First-principles data

non-crystalline Si₉₁O₉ (ρ = 2.122 g/cm³) | r2SCAN+rVV10 (remark: a learned potential made the glass) | Cahill-Pohl minimum thermal conductivity at 300 K 0.97 W/(m·K) | high-temperature k_min from the Cahill model 1.1 W/(m·K) | longitudinal speed of sound 7.10 km/s | v_T 4.33 km/s